Compound & Space group & Theory & Result \\
\hline
URu2Zn20 & Fd-3m & r2SCAN meta-GGA & mean net atomic charge of U from Bader analysis 1.25 e; mean net atomic charge of Ru from Bader analysis -0.82 e; mean net atomic charge of Zn from Bader analysis 0.02 e \\
α-LaS$_{2}$ & P2$_{1}$/c & r2SCAN meta-GGA & mean net atomic charge of La from Bader analysis 1.92 e; mean net atomic charge of S from Bader analysis -0.96 e \\
TaPd6Cu & P4/mmm & r2SCAN meta-GGA & mean net atomic charge of Ta from Bader analysis 1.66 e; mean net atomic charge of Pd from Bader analysis -0.32 e; mean net atomic charge of Cu from Bader analysis 0.26 e \\
SrCo(PO$_{4}$)$_{2}$ & C2/m & r²SCAN+U & mean net atomic charge of Sr from Bader analysis 1.73 e; mean net atomic charge of Co from Bader analysis 1.80 e; mean net atomic charge of P from Bader analysis 3.87 e; mean net atomic charge of O from Bader analysis -1.41 e \\
Ce$_{2}$Cu$_{2}$O$_{2}$TeSe & P4mm & r2SCAN meta-GGA & mean net atomic charge of Ce from Bader analysis 2.00 e; mean net atomic charge of Cu from Bader analysis 0.29 e; mean net atomic charge of O from Bader analysis -1.33 e; mean net atomic charge of Te from Bader analysis -0.89 e; mean net atomic charge of Se from Bader analysis -1.02 e \\
samarium iron boride SmFeB$_{4}$ & Pbam & r2SCAN meta-GGA & mean net atomic charge of Sm from Bader analysis 1.63 e; mean net atomic charge of Fe from Bader analysis 0.49 e; mean net atomic charge of B from Bader analysis -0.53 e \\
Tl5AmS4 & C2/m & r²SCAN+rVV10 & mean net atomic charge of Tl from Bader analysis 0.51 e; mean net atomic charge of Am from Bader analysis 1.75 e; mean net atomic charge of S from Bader analysis -1.07 e \\
SrPdPtBi$_{2}$ intermetallic & P2$_{1}$/m & r²SCAN+rVV10 & mean net atomic charge of Sr from Bader analysis 1.44 e; mean net atomic charge of Pd from Bader analysis -0.72 e; mean net atomic charge of Pt from Bader analysis -0.95 e; mean net atomic charge of Bi from Bader analysis 0.12 e \\
ordered CaRh$_{2}$Sb$_{1.5}$As$_{0.5}$ & P$\bar{4}$m2 & r2SCAN meta-GGA & mean net atomic charge of Ca from Bader analysis 1.44 e; mean net atomic charge of Rh from Bader analysis -0.72 e; mean net atomic charge of Sb from Bader analysis 0.10 e; mean net atomic charge of As from Bader analysis -0.28 e \\
YZn2Ge & P4/mmm & r2SCAN meta-GGA & mean net atomic charge of Y from Bader analysis 1.53 e; mean net atomic charge of Zn from Bader analysis -0.26 e; mean net atomic charge of Ge from Bader analysis -1.00 e \\
indium vanadium fluoride InVF$_{6}$ & P$\bar{3}$1c & r²SCAN+U & mean net atomic charge of In from Bader analysis 2.25 e; mean net atomic charge of V from Bader analysis 2.16 e; mean net atomic charge of F from Bader analysis -0.73 e \\
barium cobalt chloride Ba$_{2}$CoCl$_{6}$ & P2$_{1}$/c & r²SCAN+U+rVV10 & mean net atomic charge of Ba from Bader analysis 1.62 e; mean net atomic charge of Co from Bader analysis 1.28 e; mean net atomic charge of Cl from Bader analysis -0.75 e \\
PdCu$_{2}$Au intermetallic & Fm$\bar{3}$m & r2SCAN meta-GGA & mean net atomic charge of Pd from Bader analysis -0.20 e; mean net atomic charge of Cu from Bader analysis 0.32 e; mean net atomic charge of Au from Bader analysis -0.43 e \\
lithium zirconium phosphide Li$_{2}$ZrP$_{2}$ & P$\bar{3}$m1 & r2SCAN meta-GGA & mean net atomic charge of Li from Bader analysis 0.86 e; mean net atomic charge of Zr from Bader analysis 1.93 e; mean net atomic charge of P from Bader analysis -1.82 e \\
Ba2Ag2CuZnF14 & C2/c & r²SCAN+U & mean net atomic charge of Ag from Bader analysis 1.56 e; mean net atomic charge of Ba from Bader analysis 1.76 e; mean net atomic charge of Cu from Bader analysis 1.46 e; mean net atomic charge of Zn from Bader analysis 1.54 e; mean net atomic charge of F from Bader analysis -0.69 e \\
V$_{4}$Cr$_{3}$Ir intermetallic & P4/mmm & r2SCAN meta-GGA & mean net atomic charge of V from Bader analysis 0.71 e; mean net atomic charge of Cr from Bader analysis -0.22 e; mean net atomic charge of Ir from Bader analysis -2.20 e \\
Y$_{5}$Si$_{2}$As$_{2}$ & Cmce & r2SCAN meta-GGA & mean net atomic charge of Y from Bader analysis 1.58 e; mean net atomic charge of Si from Bader analysis -2.01 e; mean net atomic charge of As from Bader analysis -1.95 e \\
CH$_{7}$ClCuN$_{2}$O$_{6}$ & Pnma & r²SCAN+U+rVV10 & mean net atomic charge of Cu from Bader analysis 1.18 e; mean net atomic charge of C from Bader analysis 1.69 e; mean net atomic charge of O from Bader analysis -1.11 e; mean net atomic charge of N from Bader analysis -1.15 e; mean net atomic charge of H from Bader analysis 0.40 e; mean net atomic charge of Cl from Bader analysis 3.31 e \\
thorium americium oxide Th$_{3}$AmO$_{8}$ & R$\bar{3}$m & r2SCAN meta-GGA & mean net atomic charge of Th from Bader analysis 2.77 e; mean net atomic charge of Am from Bader analysis 2.41 e; mean net atomic charge of O from Bader analysis -1.34 e \\
Sr$_{3}$Zn$_{2}$O$_{4}$Cl$_{2}$ & I4/mmm & r2SCAN meta-GGA & mean net atomic charge of Sr from Bader analysis 1.59 e; mean net atomic charge of Zn from Bader analysis 1.22 e; mean net atomic charge of O from Bader analysis -1.40 e; mean net atomic charge of Cl from Bader analysis -0.81 e \\
SrAgSBr & R-3m & r²SCAN+rVV10 & mean net atomic charge of Ag from Bader analysis 0.35 e; mean net atomic charge of Sr from Bader analysis 1.54 e; mean net atomic charge of S from Bader analysis -1.11 e; mean net atomic charge of Br from Bader analysis -0.78 e \\
Sc$_{4}$ZrGa$_{5}$ intermetallic & P4/mmm & r2SCAN meta-GGA & mean net atomic charge of Sc from Bader analysis 1.33 e; mean net atomic charge of Zr from Bader analysis 1.00 e; mean net atomic charge of Ga from Bader analysis -1.26 e \\
CaMn$_{2}$O$_{2}$(PO$_{4}$)$_{2}$ & Fddd & r²SCAN+U & mean net atomic charge of Ca from Bader analysis 1.69 e; mean net atomic charge of Mn from Bader analysis 2.07 e; mean net atomic charge of P from Bader analysis 3.88 e; mean net atomic charge of O from Bader analysis -1.36 e \\
RbSb$_{2}$Te$_{4}$ & P$\bar{1}$ & r²SCAN+rVV10 & mean net atomic charge of Rb from Bader analysis 0.80 e; mean net atomic charge of Sb from Bader analysis 0.56 e; mean net atomic charge of Te from Bader analysis -0.48 e \\
Sc$_{2}$Mn$_{3}$ intermetallic & Cmce & r2SCAN meta-GGA & mean net atomic charge of Sc from Bader analysis 1.42 e; mean net atomic charge of Mn from Bader analysis -0.94 e \\
La2Rh2In & P4/mbm & r2SCAN meta-GGA & mean net atomic charge of La from Bader analysis 1.35 e; mean net atomic charge of Rh from Bader analysis -1.20 e; mean net atomic charge of In from Bader analysis -0.31 e \\
ordered Cs$_{1.5}$Rb$_{0.5}$TlF$_{3}$ & C2/m & r2SCAN meta-GGA & mean net atomic charge of Cs from Bader analysis 0.89 e; mean net atomic charge of Rb from Bader analysis 0.89 e; mean net atomic charge of Tl from Bader analysis 0.82 e; mean net atomic charge of F from Bader analysis -0.87 e \\
CoRh$_{5}$Ir$_{4}$ intermetallic & P4/mmm & r2SCAN meta-GGA & mean net atomic charge of Co from Bader analysis 0.37 e; mean net atomic charge of Rh from Bader analysis 0.01 e; mean net atomic charge of Ir from Bader analysis -0.11 e \\
rubidium strontium zinc fluoride Rb$_{2}$SrZn$_{3}$F$_{12}$ & R$\bar{3}$m & r2SCAN meta-GGA & mean net atomic charge of Rb from Bader analysis 0.93 e; mean net atomic charge of Sr from Bader analysis 1.75 e; mean net atomic charge of Zn from Bader analysis 1.68 e; mean net atomic charge of F from Bader analysis -0.72 e \\
beta-Ta$_{2}$N & - & r2SCAN meta-GGA & mean net atomic charge of Ta from Bader analysis 0.93 e; mean net atomic charge of N from Bader analysis -1.86 e \\
calcium lanthanum zinc silicide CaLaZn$_{2}$Si$_{2}$ & P$\bar{3}$m1 & r2SCAN meta-GGA & mean net atomic charge of Ca from Bader analysis 1.42 e; mean net atomic charge of La from Bader analysis 1.47 e; mean net atomic charge of Zn from Bader analysis -0.33 e; mean net atomic charge of Si from Bader analysis -1.11 e \\
TaW intermetallic & C2/m & r2SCAN meta-GGA & mean net atomic charge of Ta from Bader analysis 0.42 e; mean net atomic charge of W from Bader analysis -0.42 e \\